Computed values

| crystal | theory | remark | result |
|---|---|---|---|
| a-Hf0.85Lu0.09Si0.06OxNy (N/(N+O) = 0.5) | r²SCAN+rVV10 | a learned potential made the glass | isochoric specific heat capacity from harmonic phonons at 100 K 0.110 J g⁻¹ K⁻¹; isochoric specific heat capacity from harmonic phonons at 150 K 0.159 J g⁻¹ K⁻¹; isochoric specific heat capacity from harmonic phonons at 200 K 0.197 J g⁻¹ K⁻¹; isochoric specific heat capacity from harmonic phonons at 250 K 0.227 J g⁻¹ K⁻¹; isochoric specific heat capacity from harmonic phonons at 300 K 0.249 J g⁻¹ K⁻¹; isochoric specific heat capacity from harmonic phonons at 400 K 0.278 J g⁻¹ K⁻¹ |
| amorphous B50Si50 oxynitride with 5% N | r²SCAN+rVV10 | a learned potential made the glass | isochoric specific heat capacity from harmonic phonons at 100 K 0.296 J g⁻¹ K⁻¹; isochoric specific heat capacity from harmonic phonons at 150 K 0.446 J g⁻¹ K⁻¹; isochoric specific heat capacity from harmonic phonons at 200 K 0.578 J g⁻¹ K⁻¹; isochoric specific heat capacity from harmonic phonons at 250 K 0.694 J g⁻¹ K⁻¹; isochoric specific heat capacity from harmonic phonons at 300 K 0.794 J g⁻¹ K⁻¹; isochoric specific heat capacity from harmonic phonons at 400 K 0.956 J g⁻¹ K⁻¹ |
| a-Zr0.64Si0.36O2 | r²SCAN+rVV10 | a learned potential made the glass | isochoric specific heat capacity from harmonic phonons at 500 K 0.636 J g⁻¹ K⁻¹; isochoric specific heat capacity from harmonic phonons at 600 K 0.664 J g⁻¹ K⁻¹ |
| amorphous Cu5Pd81Si14 alloy | r²SCAN | a learned potential made the glass | isochoric specific heat capacity from harmonic phonons at 500 K 0.262 J g⁻¹ K⁻¹; isochoric specific heat capacity from harmonic phonons at 600 K 0.264 J g⁻¹ K⁻¹ |
| a-B0.7Na0.3O1.2 | r²SCAN+rVV10 | a learned potential made the glass | isochoric specific heat capacity from harmonic phonons at 100 K 0.393 J g⁻¹ K⁻¹; isochoric specific heat capacity from harmonic phonons at 150 K 0.559 J g⁻¹ K⁻¹; isochoric specific heat capacity from harmonic phonons at 200 K 0.699 J g⁻¹ K⁻¹; isochoric specific heat capacity from harmonic phonons at 250 K 0.821 J g⁻¹ K⁻¹; isochoric specific heat capacity from harmonic phonons at 300 K 0.927 J g⁻¹ K⁻¹; isochoric specific heat capacity from harmonic phonons at 400 K 1.10 J g⁻¹ K⁻¹ |
| amorphous B28C7Fe65 alloy | r²SCAN | a learned potential made the glass | isochoric specific heat capacity from harmonic phonons at 100 K 0.228 J g⁻¹ K⁻¹; isochoric specific heat capacity from harmonic phonons at 150 K 0.338 J g⁻¹ K⁻¹; isochoric specific heat capacity from harmonic phonons at 200 K 0.413 J g⁻¹ K⁻¹; isochoric specific heat capacity from harmonic phonons at 250 K 0.465 J g⁻¹ K⁻¹; isochoric specific heat capacity from harmonic phonons at 300 K 0.501 J g⁻¹ K⁻¹; isochoric specific heat capacity from harmonic phonons at 400 K 0.545 J g⁻¹ K⁻¹ |
| amorphous Cu64La23Ti13 alloy | r²SCAN | a learned potential made the glass | isochoric specific heat capacity from harmonic phonons at 500 K 0.312 J g⁻¹ K⁻¹; isochoric specific heat capacity from harmonic phonons at 600 K 0.313 J g⁻¹ K⁻¹ |
| a-B44C56 (2.501 g/cm3) | r²SCAN+rVV10 | a learned potential made the glass | isochoric specific heat capacity from harmonic phonons at 100 K 0.134 J g⁻¹ K⁻¹; isochoric specific heat capacity from harmonic phonons at 150 K 0.316 J g⁻¹ K⁻¹; isochoric specific heat capacity from harmonic phonons at 200 K 0.524 J g⁻¹ K⁻¹; isochoric specific heat capacity from harmonic phonons at 250 K 0.732 J g⁻¹ K⁻¹; isochoric specific heat capacity from harmonic phonons at 300 K 0.925 J g⁻¹ K⁻¹; isochoric specific heat capacity from harmonic phonons at 400 K 1.24 J g⁻¹ K⁻¹ |
| a-Ga0.6Sn0.4O1.7 | r²SCAN+rVV10 | a learned potential made the glass | isochoric specific heat capacity from harmonic phonons at 500 K 0.512 J g⁻¹ K⁻¹; isochoric specific heat capacity from harmonic phonons at 600 K 0.530 J g⁻¹ K⁻¹ |
| a-(In2O3)0.71(ZnO)0.29 | r²SCAN+rVV10 | a learned potential made the glass | isochoric specific heat capacity from harmonic phonons at 100 K 0.172 J g⁻¹ K⁻¹; isochoric specific heat capacity from harmonic phonons at 150 K 0.248 J g⁻¹ K⁻¹; isochoric specific heat capacity from harmonic phonons at 200 K 0.305 J g⁻¹ K⁻¹; isochoric specific heat capacity from harmonic phonons at 250 K 0.346 J g⁻¹ K⁻¹; isochoric specific heat capacity from harmonic phonons at 300 K 0.374 J g⁻¹ K⁻¹; isochoric specific heat capacity from harmonic phonons at 400 K 0.409 J g⁻¹ K⁻¹ |
| a-Si0.95Al0.05OxNy (N/(N+O) = 0.37) | r²SCAN+rVV10 | a learned potential made the glass | isochoric specific heat capacity from harmonic phonons at 100 K 0.219 J g⁻¹ K⁻¹; isochoric specific heat capacity from harmonic phonons at 150 K 0.371 J g⁻¹ K⁻¹; isochoric specific heat capacity from harmonic phonons at 200 K 0.505 J g⁻¹ K⁻¹; isochoric specific heat capacity from harmonic phonons at 250 K 0.620 J g⁻¹ K⁻¹; isochoric specific heat capacity from harmonic phonons at 300 K 0.718 J g⁻¹ K⁻¹; isochoric specific heat capacity from harmonic phonons at 400 K 0.866 J g⁻¹ K⁻¹ |
| a-As5Se15Te80 | r²SCAN+rVV10 | a learned potential made the glass | isochoric specific heat capacity from harmonic phonons at 500 K 0.210 J g⁻¹ K⁻¹; isochoric specific heat capacity from harmonic phonons at 600 K 0.211 J g⁻¹ K⁻¹ |
| a-Ti0.37La0.36Hf0.27O1.82 | r²SCAN+rVV10 | a learned potential made the glass | isochoric specific heat capacity from harmonic phonons at 500 K 0.436 J g⁻¹ K⁻¹; isochoric specific heat capacity from harmonic phonons at 600 K 0.450 J g⁻¹ K⁻¹ |
| amorphous Ge25Se63Te12 | r²SCAN+rVV10 | a learned potential made the glass | isochoric specific heat capacity from harmonic phonons at 100 K 0.207 J g⁻¹ K⁻¹; isochoric specific heat capacity from harmonic phonons at 150 K 0.247 J g⁻¹ K⁻¹; isochoric specific heat capacity from harmonic phonons at 200 K 0.267 J g⁻¹ K⁻¹; isochoric specific heat capacity from harmonic phonons at 250 K 0.277 J g⁻¹ K⁻¹; isochoric specific heat capacity from harmonic phonons at 300 K 0.284 J g⁻¹ K⁻¹; isochoric specific heat capacity from harmonic phonons at 400 K 0.290 J g⁻¹ K⁻¹ |
| amorphous Si64H27N9 at 2.093 g/cm³ | r²SCAN+rVV10 | a learned potential made the glass | isochoric specific heat capacity from harmonic phonons at 500 K 1.01 J g⁻¹ K⁻¹; isochoric specific heat capacity from harmonic phonons at 600 K 1.06 J g⁻¹ K⁻¹ |
| a-Al0.7Mg0.3O1.35 | r²SCAN+rVV10 | a learned potential made the glass | isochoric specific heat capacity from harmonic phonons at 100 K 0.243 J g⁻¹ K⁻¹; isochoric specific heat capacity from harmonic phonons at 150 K 0.427 J g⁻¹ K⁻¹; isochoric specific heat capacity from harmonic phonons at 200 K 0.586 J g⁻¹ K⁻¹; isochoric specific heat capacity from harmonic phonons at 250 K 0.715 J g⁻¹ K⁻¹; isochoric specific heat capacity from harmonic phonons at 300 K 0.815 J g⁻¹ K⁻¹; isochoric specific heat capacity from harmonic phonons at 400 K 0.952 J g⁻¹ K⁻¹ |
| a-Zn0.7In0.3O1.15 | r²SCAN+rVV10 | a learned potential made the glass | isochoric specific heat capacity from harmonic phonons at 500 K 0.500 J g⁻¹ K⁻¹; isochoric specific heat capacity from harmonic phonons at 600 K 0.512 J g⁻¹ K⁻¹ |
| amorphous Hf44Sc44Y12 oxide | r²SCAN+rVV10 | a learned potential made the glass | isochoric specific heat capacity from harmonic phonons at 500 K 0.446 J g⁻¹ K⁻¹; isochoric specific heat capacity from harmonic phonons at 600 K 0.460 J g⁻¹ K⁻¹ |
| a-Si0.5Ca0.29B0.21OxNy (N/(N+O) = 0.13) | r²SCAN+rVV10 | a learned potential made the glass | isochoric specific heat capacity from harmonic phonons at 100 K 0.283 J g⁻¹ K⁻¹; isochoric specific heat capacity from harmonic phonons at 150 K 0.436 J g⁻¹ K⁻¹; isochoric specific heat capacity from harmonic phonons at 200 K 0.560 J g⁻¹ K⁻¹; isochoric specific heat capacity from harmonic phonons at 250 K 0.663 J g⁻¹ K⁻¹; isochoric specific heat capacity from harmonic phonons at 300 K 0.748 J g⁻¹ K⁻¹; isochoric specific heat capacity from harmonic phonons at 400 K 0.876 J g⁻¹ K⁻¹ |
| a-Ag24Se76 | r²SCAN+rVV10 | a learned potential made the glass | isochoric specific heat capacity from harmonic phonons at 500 K 0.287 J g⁻¹ K⁻¹; isochoric specific heat capacity from harmonic phonons at 600 K 0.288 J g⁻¹ K⁻¹ |
| amorphous Si-La-Zr-O (cation ratio Si:La:Zr = 50:39:11) | r²SCAN+rVV10 | a learned potential made the glass | isochoric specific heat capacity from harmonic phonons at 500 K 0.555 J g⁻¹ K⁻¹; isochoric specific heat capacity from harmonic phonons at 600 K 0.580 J g⁻¹ K⁻¹ |
| a-B0.52P0.22Al0.18Li0.08O1.64 | r²SCAN+rVV10 | a learned potential made the glass | isochoric specific heat capacity from harmonic phonons at 100 K 0.311 J g⁻¹ K⁻¹; isochoric specific heat capacity from harmonic phonons at 150 K 0.470 J g⁻¹ K⁻¹; isochoric specific heat capacity from harmonic phonons at 200 K 0.610 J g⁻¹ K⁻¹; isochoric specific heat capacity from harmonic phonons at 250 K 0.731 J g⁻¹ K⁻¹; isochoric specific heat capacity from harmonic phonons at 300 K 0.835 J g⁻¹ K⁻¹; isochoric specific heat capacity from harmonic phonons at 400 K 0.999 J g⁻¹ K⁻¹ |
| a-Sn0.49In0.35Ge0.16O1.825 | r²SCAN+rVV10 | a learned potential made the glass | isochoric specific heat capacity from harmonic phonons at 100 K 0.162 J g⁻¹ K⁻¹; isochoric specific heat capacity from harmonic phonons at 150 K 0.241 J g⁻¹ K⁻¹; isochoric specific heat capacity from harmonic phonons at 200 K 0.302 J g⁻¹ K⁻¹; isochoric specific heat capacity from harmonic phonons at 250 K 0.348 J g⁻¹ K⁻¹; isochoric specific heat capacity from harmonic phonons at 300 K 0.383 J g⁻¹ K⁻¹; isochoric specific heat capacity from harmonic phonons at 400 K 0.426 J g⁻¹ K⁻¹ |
| amorphous Co87Zr13 alloy | r²SCAN | a learned potential made the glass; some cells are partly ordered | isochoric specific heat capacity from harmonic phonons at 100 K 0.231 J g⁻¹ K⁻¹; isochoric specific heat capacity from harmonic phonons at 150 K 0.302 J g⁻¹ K⁻¹; isochoric specific heat capacity from harmonic phonons at 200 K 0.337 J g⁻¹ K⁻¹; isochoric specific heat capacity from harmonic phonons at 250 K 0.356 J g⁻¹ K⁻¹; isochoric specific heat capacity from harmonic phonons at 300 K 0.367 J g⁻¹ K⁻¹; isochoric specific heat capacity from harmonic phonons at 400 K 0.379 J g⁻¹ K⁻¹ |
| amorphous Si11Ta21W68 alloy | r²SCAN | a learned potential made the glass | isochoric specific heat capacity from harmonic phonons at 500 K 0.147 J g⁻¹ K⁻¹; isochoric specific heat capacity from harmonic phonons at 600 K 0.148 J g⁻¹ K⁻¹ |
| amorphous Fe54Co18Ta18B10 | r²SCAN | a learned potential made the glass | isochoric specific heat capacity from harmonic phonons at 100 K 0.177 J g⁻¹ K⁻¹; isochoric specific heat capacity from harmonic phonons at 150 K 0.236 J g⁻¹ K⁻¹; isochoric specific heat capacity from harmonic phonons at 200 K 0.269 J g⁻¹ K⁻¹; isochoric specific heat capacity from harmonic phonons at 250 K 0.288 J g⁻¹ K⁻¹; isochoric specific heat capacity from harmonic phonons at 300 K 0.300 J g⁻¹ K⁻¹; isochoric specific heat capacity from harmonic phonons at 400 K 0.314 J g⁻¹ K⁻¹ |
| a-Si0.77Al0.15Na0.08O1.805 | r²SCAN+rVV10 | a learned potential made the glass; the cells have voids | isochoric specific heat capacity from harmonic phonons at 100 K 0.274 J g⁻¹ K⁻¹; isochoric specific heat capacity from harmonic phonons at 150 K 0.427 J g⁻¹ K⁻¹; isochoric specific heat capacity from harmonic phonons at 200 K 0.555 J g⁻¹ K⁻¹; isochoric specific heat capacity from harmonic phonons at 250 K 0.663 J g⁻¹ K⁻¹; isochoric specific heat capacity from harmonic phonons at 300 K 0.753 J g⁻¹ K⁻¹; isochoric specific heat capacity from harmonic phonons at 400 K 0.890 J g⁻¹ K⁻¹ |
| amorphous As38Se37Te25 | r²SCAN+rVV10 | a learned potential made the glass | isochoric specific heat capacity from harmonic phonons at 100 K 0.205 J g⁻¹ K⁻¹; isochoric specific heat capacity from harmonic phonons at 150 K 0.239 J g⁻¹ K⁻¹; isochoric specific heat capacity from harmonic phonons at 200 K 0.254 J g⁻¹ K⁻¹; isochoric specific heat capacity from harmonic phonons at 250 K 0.262 J g⁻¹ K⁻¹; isochoric specific heat capacity from harmonic phonons at 300 K 0.267 J g⁻¹ K⁻¹; isochoric specific heat capacity from harmonic phonons at 400 K 0.272 J g⁻¹ K⁻¹ |
| amorphous Co60P20Zr15Si5 | r²SCAN | a learned potential made the glass | isochoric specific heat capacity from harmonic phonons at 500 K 0.423 J g⁻¹ K⁻¹; isochoric specific heat capacity from harmonic phonons at 600 K 0.428 J g⁻¹ K⁻¹ |
| amorphous Mg16Ni61Si23 alloy | r²SCAN | a learned potential made the glass | isochoric specific heat capacity from harmonic phonons at 500 K 0.518 J g⁻¹ K⁻¹; isochoric specific heat capacity from harmonic phonons at 600 K 0.525 J g⁻¹ K⁻¹ |
| amorphous Co64Hf16Ta20 alloy | r²SCAN | a learned potential made the glass | isochoric specific heat capacity from harmonic phonons at 100 K 0.156 J g⁻¹ K⁻¹; isochoric specific heat capacity from harmonic phonons at 150 K 0.196 J g⁻¹ K⁻¹; isochoric specific heat capacity from harmonic phonons at 200 K 0.214 J g⁻¹ K⁻¹; isochoric specific heat capacity from harmonic phonons at 250 K 0.224 J g⁻¹ K⁻¹; isochoric specific heat capacity from harmonic phonons at 300 K 0.230 J g⁻¹ K⁻¹; isochoric specific heat capacity from harmonic phonons at 400 K 0.235 J g⁻¹ K⁻¹ |
| a-Hf0.36La0.26Si0.26Ti0.12O1.87 | r²SCAN+rVV10 | a learned potential made the glass | isochoric specific heat capacity from harmonic phonons at 100 K 0.155 J g⁻¹ K⁻¹; isochoric specific heat capacity from harmonic phonons at 150 K 0.229 J g⁻¹ K⁻¹; isochoric specific heat capacity from harmonic phonons at 200 K 0.286 J g⁻¹ K⁻¹; isochoric specific heat capacity from harmonic phonons at 250 K 0.329 J g⁻¹ K⁻¹; isochoric specific heat capacity from harmonic phonons at 300 K 0.363 J g⁻¹ K⁻¹; isochoric specific heat capacity from harmonic phonons at 400 K 0.407 J g⁻¹ K⁻¹ |